Computed values

| Crystal | Space group | System | Theory | Remark | Result |
|---|---|---|---|---|---|
| monoclinic Ta3SBr7 | Cm | Te(Br) center, Wyckoff position 2a (0.44, 0, 0.27) | r²SCAN+rVV10 with HSE06 band edges | - | zero phonon line (hole capture at charge -1) 0.93 eV; relaxation energy (hole capture at charge -1) 0.19 eV; mean phonon energy (hole capture at charge -1) 26 meV; lower bound on the Huang Rhys factor (hole capture at charge -1) 7.2; classical barrier to nonradiative capture (hole capture at charge -1) 0.72 eV; emission peak if radiative (hole capture at charge -1) 0.74 eV |
| orthorhombic Al2GeO4F2 | Pnma | O(F) center | r²SCAN with HSE06 band edges | further charges may be stable | zero phonon line (electron capture at charge 0) 3.64 eV; relaxation energy (electron capture at charge 0) 1.48 eV; mean phonon energy (electron capture at charge 0) 73 meV; lower bound on the Huang Rhys factor (electron capture at charge 0) 20.3; classical barrier to nonradiative capture (electron capture at charge 0) 0.78 eV; emission peak if radiative (electron capture at charge 0) 2.16 eV |
| monoclinic Mg3ZrTi2N6 | C2/m | V(N) center, on the 8j site with fractional coordinates 0.25, 0.17, 0.27 | r²SCAN with HSE06 band edges | further charges may be stable; By its imaginary polar vibration the perfect crystal would distort at 0 K, and these numbers are for the undistorted form | zero phonon line (hole capture at charge +2) 0.96 eV; relaxation energy (hole capture at charge +2) 0.53 eV; mean phonon energy (hole capture at charge +2) 56 meV; lower bound on the Huang Rhys factor (hole capture at charge +2) 9.4; classical barrier to nonradiative capture (hole capture at charge +2) 0.09 eV |
| RTP (RbTiO(PO4)) | - | V(O) center, Wyckoff position 4a (0.22, 0.55, 0.68) | r²SCAN with HSE06 band edges | further charges may be stable | zero phonon line (hole capture at charge +1) 3.61 eV; relaxation energy (hole capture at charge +1) 0.62 eV; mean phonon energy (hole capture at charge +1) 91 meV; lower bound on the Huang Rhys factor (hole capture at charge +1) 6.8; classical barrier to nonradiative capture (hole capture at charge +1) 3.58 eV; emission peak if radiative (hole capture at charge +1) 2.99 eV |
| Al4GeO8 | C2/m | Sb on Ge's site | r²SCAN with HSE06 band edges | - | zero phonon line (hole capture at charge -1) 4.63 eV; relaxation energy (hole capture at charge -1) 1.54 eV; mean phonon energy (hole capture at charge -1) 68 meV; lower bound on the Huang Rhys factor (hole capture at charge -1) 22.7; classical barrier to nonradiative capture (hole capture at charge -1) 1.55 eV; emission peak if radiative (hole capture at charge -1) 3.09 eV |
| monoclinic YSbSe3 | P2_1/m | F(Se) center, 2e (0.1, 0.25, 0.66) | r²SCAN+rVV10 with HSE06 band edges | - | zero phonon line (hole capture at charge 0) 0.79 eV; relaxation energy (hole capture at charge 0) 0.63 eV; mean phonon energy (hole capture at charge 0) 12 meV; lower bound on the Huang Rhys factor (hole capture at charge 0) 51.0; classical barrier to nonradiative capture (hole capture at charge 0) 0.01 eV |
| Sr(NO3)2 | Pa-3 | Li on Sr's site | r²SCAN with HSE06 band edges | further charges may be stable | zero phonon line (electron capture at charge 0) 3.44 eV; relaxation energy (electron capture at charge 0) 1.05 eV; mean phonon energy (electron capture at charge 0) 81 meV; classical barrier to nonradiative capture (electron capture at charge 0) 1.35 eV; emission peak if radiative (electron capture at charge 0) 2.39 eV; emission width at 300 K (electron capture at charge 0) 0.72 eV |
| polar orthorhombic ZrO2 | - | Nb(Zr) center | DFT-HSE06 | - | zero phonon line (hole capture at charge 0) 3.69 eV; relaxation energy (hole capture at charge 0) 0.92 eV; mean phonon energy (hole capture at charge 0) 75 meV; lower bound on the Huang Rhys factor (hole capture at charge 0) 12.2; classical barrier to nonradiative capture (hole capture at charge 0) 2.10 eV; emission peak if radiative (hole capture at charge 0) 2.77 eV |
| cubic K2AgSb3O9 | Pn-3 | N(O) center, Wyckoff site 24h, x = 0.04, y = 0.09, z = 0.75 | r²SCAN with HSE06 band edges | - | zero phonon line (hole capture at charge -1) 1.95 eV |
| Ta9VO25 | I-4 | V on Ta's site, site 8g at 0.12 0.68 1.0 | r²SCAN with HSE06 band edges | - | zero phonon line (hole capture at charge -1) 2.62 eV; relaxation energy (hole capture at charge -1) 0.86 eV; mean phonon energy (hole capture at charge -1) 90 meV; lower bound on the Huang Rhys factor (hole capture at charge -1) 9.5; classical barrier to nonradiative capture (hole capture at charge -1) 0.91 eV; emission peak if radiative (hole capture at charge -1) 1.76 eV |
| rhombohedral BaZrO3 | R-3c | Zr(i) center | r²SCAN with HSE06 band edges | - | zero phonon line (hole capture at charge +3) 3.57 eV; relaxation energy (hole capture at charge +3) 0.82 eV; mean phonon energy (hole capture at charge +3) 50 meV; lower bound on the Huang Rhys factor (hole capture at charge +3) 16.2; classical barrier to nonradiative capture (hole capture at charge +3) 2.31 eV; emission peak if radiative (hole capture at charge +3) 2.75 eV |
| high-temperature monoclinic BiPO4 | - | V(O) center, Wyckoff position 4f (0.17, 0.58, 0.21) | r²SCAN with HSE06 band edges | further charges may be stable | zero phonon line (electron capture at charge +1) 3.02 eV; relaxation energy (electron capture at charge +1) 1.87 eV; mean phonon energy (electron capture at charge +1) 29 meV; classical barrier to nonradiative capture (electron capture at charge +1) 0.18 eV; emission peak if radiative (electron capture at charge +1) 1.15 eV; emission width at 300 K (electron capture at charge +1) 0.77 eV |